Calculated properties

r2SCAN+SOC run on Mn3Ni2 (P4/mmm, tetragonal) finished: spin magnetisation = 1.74 T
r2SCAN+SOC run on ZrVAl (Imma, orthorhombic) finished: spin magnetisation = 0.07 T